Simulation summary

Within r²SCAN, Sr2Ni2Sn2N (space group C2/m) is found to have a bare intraband plasma frequency ħω_p of 3.61 eV, a smallest eigenvalue of the unscreened plasma frequency tensor of 2.14 eV, a lowest plasmon energy of 12.49 eV, a localised surface plasmon Q factor (−ε_1/ε_2) for 633 nm light of 0.04, a solar absorptance of an opaque sample of 47 % and a visible light transmittance of a 10 nm film of 37 %.

Sr5InGa5 (space group P-6m2) was studied in r²SCAN, where its bare intraband plasma frequency ħω_p equals 2.58 eV, its smallest eigenvalue of the unscreened plasma frequency tensor equals 2.51 eV, its lowest plasmon energy equals 11.21 eV, its localised surface plasmon Q factor (−ε_1/ε_2) for 633 nm light equals 0.12, its solar absorptance of an opaque sample equals 44 % and its visible light transmittance of a 10 nm film equals 27 %.

Within r²SCAN, BaYMg6 (space group P-6m2) is found to have a bare intraband plasma frequency ħω_p of 3.05 eV, a smallest eigenvalue of the unscreened plasma frequency tensor of 2.91 eV, a lowest plasmon energy of 10.23 eV, a localised surface plasmon Q factor (−ε_1/ε_2) for 633 nm light of 1.1, a solar absorptance of an opaque sample of 32 % and a visible light transmittance of a 10 nm film of 37 %.

BaPtAuSn2 (space group P4/nmm) was studied in r²SCAN, where its bare intraband plasma frequency ħω_p equals 4.71 eV, its smallest eigenvalue of the unscreened plasma frequency tensor equals 3.76 eV, its lowest plasmon energy equals 11.16 eV, its localised surface plasmon Q factor (−ε_1/ε_2) for 633 nm light equals 0.61, its solar absorptance of an opaque sample equals 39 % and its visible light transmittance of a 10 nm film equals 34 %.

Within r²SCAN, La3Ni2B2N3 (space group I4/mmm) is found to have a bare intraband plasma frequency ħω_p of 4.22 eV, a smallest eigenvalue of the unscreened plasma frequency tensor of 2.68 eV, a lowest plasmon energy of 1.49 eV, a transparency window width above the plasmon energy of 0.00 eV, a solar absorptance of an opaque sample of 56 % and a visible light transmittance of a 10 nm film of 43 %.

Within r2SCAN+rVV10, NaCl-type AmSb is found to have a bare intraband plasma frequency ħω_p of 3.59 eV, a lowest plasmon energy of 10.83 eV, a solar absorptance of an opaque sample of 55 %, a visible light transmittance of a 10 nm film of 52 % and an absorptive part ε_2 of the interband dielectric function averaged from 800 to 2500 nm of 13.

Within r²SCAN, Cu2ZnSbS4 (space group I-42m) is found to have a bare intraband plasma frequency ħω_p of 1.97 eV, a smallest eigenvalue of the unscreened plasma frequency tensor of 1.21 eV, a lowest plasmon energy of 17.85 eV, an interband absorption onset energy of 0.41 eV, a solar absorptance of an opaque sample of 73 % and a visible light transmittance of a 10 nm film of 56 %.

Within r2SCAN+rVV10, BaScSe2 (space group R-3m) is found to have a bare intraband plasma frequency ħω_p of 3.87 eV, a smallest eigenvalue of the unscreened plasma frequency tensor of 3.71 eV, a lowest plasmon energy of 1.73 eV, a transparency window width above the plasmon energy of 0.00 eV, a solar absorptance of an opaque sample of 62 % and a visible light transmittance of a 10 nm film of 88 %.

ordered MgIn0.25Ga3.75 (space group P4/mmm) was studied in r²SCAN, where its bare intraband plasma frequency ħω_p equals 8.53 eV, its smallest eigenvalue of the unscreened plasma frequency tensor equals 7.88 eV, its lowest plasmon energy equals 13.46 eV, its localised surface plasmon Q factor (−ε_1/ε_2) for 633 nm light equals 2.4, its solar absorptance of an opaque sample equals 10 % and its visible light transmittance of a 10 nm film equals 10 %.

Within r2SCAN+rVV10, Ca4YSe5 (space group I4/m) is found to have a bare intraband plasma frequency ħω_p of 2.96 eV, a smallest eigenvalue of the unscreened plasma frequency tensor of 2.82 eV, a lowest plasmon energy of 1.37 eV, a transparency window width above the plasmon energy of 2.06 eV, a solar absorptance of an opaque sample of 73 % and a visible light transmittance of a 10 nm film of 94 %.

Nb2RuB2 (space group P4/mbm) was studied in r²SCAN, where its bare intraband plasma frequency ħω_p equals 4.37 eV, its smallest eigenvalue of the unscreened plasma frequency tensor equals 4.00 eV, its lowest plasmon energy equals 22.89 eV, its solar absorptance of an opaque sample equals 40 %, its visible light transmittance of a 10 nm film equals 20 % and its energy width ΔE of the hyperbolic window equals 0.00 eV.

Au4ZnIn2Sn3 (space group P3m1) was studied in r²SCAN, where its bare intraband plasma frequency ħω_p equals 6.06 eV, its smallest eigenvalue of the unscreened plasma frequency tensor equals 3.85 eV, its lowest plasmon energy equals 11.57 eV, its localised surface plasmon Q factor (−ε_1/ε_2) for 633 nm light equals 0.76, its solar absorptance of an opaque sample equals 24 % and its visible light transmittance of a 10 nm film equals 16 %.

Within r²SCAN, YPd4CuIn2 (space group R-3m) is found to have a bare intraband plasma frequency ħω_p of 5.73 eV, a smallest eigenvalue of the unscreened plasma frequency tensor of 4.20 eV, a lowest plasmon energy of 11.51 eV, a localised surface plasmon Q factor (−ε_1/ε_2) for 633 nm light of 0.56, a solar absorptance of an opaque sample of 36 % and a visible light transmittance of a 10 nm film of 39 %.

Within r²SCAN, Y5PdGa2 (space group Pbam) is found to have a bare intraband plasma frequency ħω_p of 1.92 eV, a smallest eigenvalue of the unscreened plasma frequency tensor of 1.33 eV, a lowest plasmon energy of 12.80 eV, a localised surface plasmon Q factor (−ε_1/ε_2) for 633 nm light of 0.31, a solar absorptance of an opaque sample of 45 % and a visible light transmittance of a 10 nm film of 33 %.

Hf3CSb (space group Cmcm) was studied in r²SCAN, where its bare intraband plasma frequency ħω_p equals 3.41 eV, its smallest eigenvalue of the unscreened plasma frequency tensor equals 2.55 eV, its lowest plasmon energy equals 18.76 eV, its solar absorptance of an opaque sample equals 49 %, its visible light transmittance of a 10 nm film equals 31 % and its energy width ΔE of the hyperbolic window equals 0.00 eV.

AgSb2Te3 (space group Immm) was studied in r2SCAN+rVV10, where its bare intraband plasma frequency ħω_p equals 5.88 eV, its smallest eigenvalue of the unscreened plasma frequency tensor equals 3.84 eV, its lowest plasmon energy equals 6.35 eV, its localised surface plasmon Q factor (−ε_1/ε_2) for 633 nm light equals 0.69, its solar absorptance of an opaque sample equals 24 % and its visible light transmittance of a 10 nm film equals 13 %.

LaAgAl2 (space group Cmcm) was studied in r²SCAN, where its bare intraband plasma frequency ħω_p equals 4.38 eV, its smallest eigenvalue of the unscreened plasma frequency tensor equals 3.48 eV, its lowest plasmon energy equals 12.13 eV, its localised surface plasmon Q factor (−ε_1/ε_2) for 633 nm light equals 0.08, its solar absorptance of an opaque sample equals 43 % and its visible light transmittance of a 10 nm film equals 29 %.

Nb2GeB (space group P63/mmc) was studied in r²SCAN, where its bare intraband plasma frequency ħω_p equals 4.54 eV, its smallest eigenvalue of the unscreened plasma frequency tensor equals 3.44 eV, its lowest plasmon energy equals 19.54 eV, its solar absorptance of an opaque sample equals 48 %, its visible light transmittance of a 10 nm film equals 23 % and its energy width ΔE of the hyperbolic window equals 0.00 eV.

Within r²SCAN, Y2Ir3Ge (space group P63/mmc) is found to have a bare intraband plasma frequency ħω_p of 3.20 eV, a smallest eigenvalue of the unscreened plasma frequency tensor of 2.68 eV, a lowest plasmon energy of 16.86 eV, a solar absorptance of an opaque sample of 43 %, a visible light transmittance of a 10 nm film of 22 % and an energy width ΔE of the hyperbolic window of 0.00 eV.

Rh5IrB4 (space group C2/m) was studied in r²SCAN, where its bare intraband plasma frequency ħω_p equals 5.08 eV, its smallest eigenvalue of the unscreened plasma frequency tensor equals 4.54 eV, its localised surface plasmon Q factor (−ε_1/ε_2) for 633 nm light equals 0.22, its solar absorptance of an opaque sample equals 39 %, its visible light transmittance of a 10 nm film equals 29 % and its energy width ΔE of the hyperbolic window equals 0.00 eV.

Dy2Ti3Si4 (space group P41212) was studied in r²SCAN, where its bare intraband plasma frequency ħω_p equals 1.72 eV, its smallest eigenvalue of the unscreened plasma frequency tensor equals 1.31 eV, its lowest plasmon energy equals 17.07 eV, its solar absorptance of an opaque sample equals 50 %, its visible light transmittance of a 10 nm film equals 27 % and its energy width ΔE of the hyperbolic window equals 0.00 eV.

ScZrAs2 (space group P4/mmm) was studied in r²SCAN, where its bare intraband plasma frequency ħω_p equals 4.94 eV, its smallest eigenvalue of the unscreened plasma frequency tensor equals 4.83 eV, its lowest plasmon energy equals 18.04 eV, its solar absorptance of an opaque sample equals 54 %, its visible light transmittance of a 10 nm film equals 39 % and its energy width ΔE of the hyperbolic window equals 0.00 eV.

Within r²SCAN, YAgZn10 (space group Pmmm) is found to have a bare intraband plasma frequency ħω_p of 5.34 eV, a smallest eigenvalue of the unscreened plasma frequency tensor of 4.49 eV, a lowest plasmon energy of 11.39 eV, a localised surface plasmon Q factor (−ε_1/ε_2) for 633 nm light of 0.07, a solar absorptance of an opaque sample of 33 % and a visible light transmittance of a 10 nm film of 15 %.

Within r²SCAN, MgZnGa (space group P-6m2) is found to have a bare intraband plasma frequency ħω_p of 8.32 eV, a smallest eigenvalue of the unscreened plasma frequency tensor of 6.92 eV, a lowest plasmon energy of 2.68 eV, a transparency window width above the plasmon energy of 0.00 eV, a solar absorptance of an opaque sample of 24 % and a visible light transmittance of a 10 nm film of 8 %.